Computed values

ordered Ga0.5Al0.5P [No. 115]; PBEsol on HSE06 bands + spin-orbit coupling (remark: doubtful); hole mobility μh along [001] at 300 K: 128.9 cm²/Vs
wurtzite BeSe; PBEsol on HSE06 bands + spin-orbit coupling; hole mobility μh along [001] at 300 K: 196.8 cm²/Vs